{"compound": "TiCo", "space_group": "No. 123", "system": "lattice parameters set to TiIr values", "method": "PBEsol+DMFT", "Sommerfeld coefficient γ [mJ/(mol K²)]": 11.288}
{"compound": "MgIr2Al3", "space_group": "No. 65", "method": "r²SCAN", "energy above hull (E_hull) [meV/atom]": 83, "cohesive energy Ec [eV per atom]": 5.18, "total DOS at the Fermi energy [per eV per atom]": 0.23, "γ_band [mJ/(mol K²)]": 3.30, "mass per unit volume [g/cm3]": 7.71, "ΔHf (incl. SOC) [eV per atom]": -0.701}
{"compound": "ScCu2Zn2Ga2", "space_group": "C2/m", "method": "r²SCAN", "energy above hull (E_hull) [meV/atom]": 101, "cohesive energy Ec [eV per atom]": 3.17, "total DOS at the Fermi energy [per eV per atom]": 0.27, "γ_band [mJ/(mol K²)]": 4.48, "mass per unit volume [g/cm3]": 6.95}
{"compound": "Ta2AuZn", "space_group": "Cmm2", "method": "r²SCAN", "energy above hull (E_hull) [meV/atom]": 79, "cohesive energy Ec [eV per atom]": 5.29, "total DOS at the Fermi energy [per eV per atom]": 0.59, "γ_band [mJ/(mol K²)]": 5.56, "mass per unit volume [g/cm3]": 15.45, "ΔHf (incl. SOC) [eV per atom]": -0.102}
{"compound": "Ca3Cu6Al2", "space_group": "No. 229", "method": "r²SCAN", "energy above hull (E_hull) [meV/atom]": 48, "cohesive energy Ec [eV per atom]": 3.53, "total DOS at the Fermi energy [per eV per atom]": 0.56, "γ_band [mJ/(mol K²)]": 14.6, "mass per unit volume [g/cm3]": 4.70}
{"compound": "ScPt2Ge", "space_group": "No. 194", "method": "r²SCAN", "energy above hull (E_hull) [meV/atom]": 29, "cohesive energy Ec [eV per atom]": 5.83, "total DOS at the Fermi energy [per eV per atom]": 0.33, "γ_band [mJ/(mol K²)]": 3.12, "mass per unit volume [g/cm3]": 12.38, "ΔHf (incl. SOC) [eV per atom]": -0.993}
{"compound": "TaCu2Zn", "space_group": "No. 99", "method": "r²SCAN", "energy above hull (E_hull) [meV/atom]": 90, "cohesive energy Ec [eV per atom]": 4.29, "total DOS at the Fermi energy [per eV per atom]": 0.49, "γ_band [mJ/(mol K²)]": 4.64, "mass per unit volume [g/cm3]": 11.39, "ΔHf (incl. SOC) [eV per atom]": 0.014}
{"compound": "ordered RbMg0.5Hg1.5F6", "space_group": "No. 166", "method": "r²SCAN", "energy above hull (E_hull) [meV/atom]": 80, "cohesive energy Ec [eV per atom]": 2.95, "total DOS at the Fermi energy [per eV per atom]": 0.28, "γ_band [mJ/(mol K²)]": 5.94, "mass per unit volume [g/cm3]": 5.02, "ΔHf (incl. SOC) [eV per atom]": -2.114}
{"compound": "GeSn3O8", "space_group": "Pmmm", "method": "r²SCAN", "softest optical mode frequency at q = 0 (negative if unstable) [1/cm]": 78.55, "average linear CTE at 300 K [10⁻⁶/K]": 3.778, "average Grüneisen parameter at 300 K": 0.909, "Cp(300 K) [J/(mol K)]": 219.4, "third-law entropy at 298.15 K [J/(mol K)]": 205.9}
{"compound": "Cr3Zn2N", "space_group": "No. 213", "system": "double counting: fixed, bands: pbesol, kelvin: 600", "method": "PBEsol+DMFT at 600 K with a fixed double counting", "proportion of states on the magnetic ions at the poorer edge of the DMFT band gap, defined as 0 if the gap is absent or set by a broad band [%]": 0.00, "electronic heat capacity coefficient by DMFT [mJ/(mol K²)]": 24.6}
{"compound": "Nb3Co2Mg3", "space_group": "No. 189", "method": "PBEsol+DMFT", "Sommerfeld coefficient γ [mJ/(mol K²)]": 20.392}
{"compound": "SrGeN2", "space_group": "No. 15", "method": "r²SCAN", "constant-volume heat capacity (Cv, 50 K) [J/(mol K)]": 14.4, "constant-volume heat capacity (Cv, 100 K) [J/(mol K)]": 35.2, "constant-volume heat capacity (Cv, 200 K) [J/(mol K)]": 61.2, "constant-volume heat capacity (Cv, 298 K) [J/(mol K)]": 76.0, "constant-volume heat capacity (Cv, 600 K) [J/(mol K)]": 92.0, "constant-volume heat capacity (Cv, 1000 K) [J/(mol K)]": 96.8}